Computed values

Cd6STe5 in #156
functional: PET-MAD-S 1.6 (machine-learned potential)
lowest optical phonon at the zone centre (negative if imaginary): 14.23 cm⁻¹

CaK2O4Pb in #10
functional: DFT (PBEsol)
lowest optical phonon at the zone centre (negative if imaginary): 83.30 cm⁻¹

VTaC in P21/m
functional: DFT (PBEsol)
lowest optical phonon at the zone centre (negative if imaginary): 142.4 cm⁻¹
electron-phonon coupling constant λ: 0.178
electrons' mean free path at 300 K: 10.19 nm

F6FePb in #225
functional: DFT (PBEsol)
lowest optical phonon at the zone centre (negative if imaginary): 18.12 cm⁻¹

Mg2Cd2STe3 in Cm, -3.6% biaxial strain in the (001) plane, other dimensions held
functional: DFT (r2SCAN)
lowest optical phonon at the zone centre (negative if imaginary): 25.90 cm⁻¹
mean electronic relative permittivity: 5.802
long-wavelength refractive index (mean over directions): 2.409

Cu2N2Ti in #164
functional: SevenNet-0 (machine-learned potential)
lowest optical phonon at the zone centre (negative if imaginary): -104.4 cm⁻¹

orthorhombic copper germanium selenide, +1% isotropic strain within the (010) plane
functional: PET-OMat-S (machine-learned potential)
lowest optical phonon at the zone centre (negative if imaginary): 54.60 cm⁻¹

SrSiP in P4/nmm
functional: DFT (r2SCAN)
lowest optical phonon at the zone centre (negative if imaginary): -94.28 cm⁻¹

CaO3 in #41, +1.5% isotropic strain within the (001) plane
functional: DFT (r2SCAN)
lowest optical phonon at the zone centre (negative if imaginary): 86.63 cm⁻¹
mean electronic relative permittivity: 2.986
long-wavelength refractive index (mean over directions): 1.728

Sc2InN3 in I4/mmm, at 5 GPa
functional: DFT (r2SCAN)
lowest optical phonon at the zone centre (negative if imaginary): 142.7 cm⁻¹
mean lattice thermal conductivity at 300 K: 22.32 W/(m K)
lattice thermal conductivity across the c axis at 300 K: 25.57 W/(m K)
mean lattice thermal conductivity at 300 K with a single isotope of each element: 22.35 W/(m K)

tungsten digermanide in #139, -2% isotropic strain within the (001) plane
functional: SevenNet-l3i5 (machine-learned potential)
lowest optical phonon at the zone centre (negative if imaginary): 141.2 cm⁻¹

Cd5S4Se in #160
functional: DFT (r2SCAN)
lowest optical phonon at the zone centre (negative if imaginary): 26.38 cm⁻¹

Br2CaI4SbTl in #5
functional: PET-MAD-S 1.6 (machine-learned potential)
lowest optical phonon at the zone centre (negative if imaginary): 19.39 cm⁻¹

Al2N4ScY in #12, +1.2% isotropic strain within the (010) plane
functional: DFT (PBEsol)
lowest optical phonon at the zone centre (negative if imaginary): 175.9 cm⁻¹
mean electronic relative permittivity: 8.165
long-wavelength refractive index (mean over directions): 2.857

Al3La4 in #148
functional: DFT (PBEsol)
lowest optical phonon at the zone centre (negative if imaginary): -59.88 cm⁻¹

PdAuCoSn2 in P3m1
functional: DFT (r2SCAN)
lowest optical phonon at the zone centre (negative if imaginary): 75.24 cm⁻¹

As3Ga5P2 in #119
functional: DFT (r2SCAN)
remark: doubtful
lowest optical phonon at the zone centre (negative if imaginary): 67.07 cm⁻¹

Zr2ReRh in P4/mmm, on the lattice of Zr2FeRh
functional: DFT (r2SCAN)
lowest optical phonon at the zone centre (negative if imaginary): 128.6 cm⁻¹

CuGaNiRu in #216
functional: DFT (PBEsol)
lowest optical phonon at the zone centre (negative if imaginary): 181.7 cm⁻¹
electron-phonon coupling constant λ: 0.391
electrons' mean free path at 300 K: 5.096 nm

HfIn2MgO6 in #146, [11-20] axis strained uniaxially by -1.5%
functional: DFT (r2SCAN)
lowest optical phonon at the zone centre (negative if imaginary): 124.5 cm⁻¹

Al2Se3 in R-3c
functional: DFT (r2SCAN)
lowest optical phonon at the zone centre (negative if imaginary): 115.6 cm⁻¹

Cs3Na3P2 in #166
functional: PBEsol+D3
lowest optical phonon at the zone centre (negative if imaginary): 41.23 cm⁻¹

ClF3H2Na2 in #6
functional: DFT (PBEsol)
lowest optical phonon at the zone centre (negative if imaginary): 57.81 cm⁻¹

Mo3SSe4Te in #8
functional: r²SCAN+rVV10
lowest optical phonon at the zone centre (negative if imaginary): -46.15 cm⁻¹